Simulation summary

| Crystal | Symmetry | Theory | Remark | Result | lab value |
|---|---|---|---|---|---|
| Hg₂SnSiP₄ | I-4 | DFT (r2SCAN) | - | E above hull 16 meV atom⁻¹; E_coh per atom 2.86 eV per atom; crystal density 6.00 g/cm^3; ΔHf (incl. SOC) -0.082 eV per atom | - |
| tetragonal MgF₂ | - | DFT (r2SCAN) | - | E above hull 0.0 meV atom⁻¹; E_coh per atom 4.99 eV per atom; crystal density 3.18 g/cm^3 | cohesive energy 352 kcal/mol, density 3.177 g/cm³ (tetragonal, single crystal, 298 K) |
| Na3HoI6 | C2 | r2SCAN+rVV10 | 4f levels left out | E above hull 10 meV atom⁻¹; crystal density 4.44 g/cm^3; ΔHf (incl. SOC) -1.498 eV per atom | - |
| Ag₂MgSnSe₄ | I-4 | r2SCAN+rVV10 | - | E above hull 19 meV atom⁻¹; E_coh per atom 3.37 eV per atom; crystal density 5.19 g/cm^3; ΔHf (incl. SOC) -0.561 eV per atom | - |
| HgInSeCl | P3m1 | r2SCAN+rVV10 | - | E above hull 139 meV atom⁻¹; E_coh per atom 2.50 eV per atom; crystal density 5.65 g/cm^3; ΔHf (incl. SOC) -0.623 eV per atom | - |
| NbOsSb | F-43m | DFT (r2SCAN) | - | E above hull 0.0 meV atom⁻¹; E_coh per atom 6.09 eV per atom; crystal density 11.28 g/cm^3; ΔHf (incl. SOC) -0.377 eV per atom | - |
| CuAlCr₄S₈ | F-43m | DFT (r2SCAN) | - | E above hull 0.0 meV atom⁻¹; E_coh per atom 4.29 eV per atom; crystal density 3.76 g/cm^3 | - |
| CaCoN | P4/mmm | DFT (r2SCAN) | - | E above hull 23 meV atom⁻¹; E_coh per atom 4.55 eV per atom; crystal density 4.16 g/cm^3 | - |
| hexagonal GeSb₄Te₇ | - | r2SCAN+rVV10 | - | E above hull 2 meV atom⁻¹; E_coh per atom 2.85 eV per atom; crystal density 6.35 g/cm^3; ΔHf (incl. SOC) -0.108 eV per atom | density 6.503 g/cm³ (trigonal, calculated from lattice parameters), formation enthalpy -135.32 kJ/mol, or -0.11687 eV/atom (layered tetradymite-like, 298 K, silver-saturated, extrapolated from 455-505 K, EMF of galvanic cells) |
| CaMg₂TcN₄ | Pmn2₁ | DFT (r2SCAN) | - | E above hull 0.0 meV atom⁻¹; E_coh per atom 4.67 eV per atom; crystal density 3.62 g/cm^3 | - |
| BaPtH₆ | R-3m | DFT (r2SCAN) | - | E above hull 0.0 meV atom⁻¹; E_coh per atom 3.27 eV per atom; crystal density 5.89 g/cm^3; ΔHf (incl. SOC) -0.554 eV per atom | - |
| Tl₆CdI₂Br₆ | Fm-3m | r2SCAN+rVV10 | - | E above hull 73 meV atom⁻¹; E_coh per atom 2.66 eV per atom; crystal density 5.78 g/cm^3; ΔHf (incl. SOC) -0.780 eV per atom | - |
| CsK₂MnCl₆ | P2₁/c | r2SCAN+U+rVV10 | - | E above hull 63 meV atom⁻¹; crystal density 2.68 g/cm^3 | - |
| TlSmS2 | R-3m | r2SCAN+rVV10 | 4f levels left out | E above hull 0.0 meV atom⁻¹; crystal density 6.48 g/cm^3; ΔHf (incl. SOC) -1.671 eV per atom | - |
| Cs₃Ag₂CdF₉ | P-3m1 | DFT (r2SCAN) | - | E above hull 23 meV atom⁻¹; E_coh per atom 3.40 eV per atom; crystal density 5.66 g/cm^3 | - |
| C₆H₁₀N₂₀O₆ | P-1 | r2SCAN+rVV10 | - | E above hull 489 meV atom⁻¹; E_coh per atom 4.34 eV per atom; crystal density 1.90 g/cm^3 | - |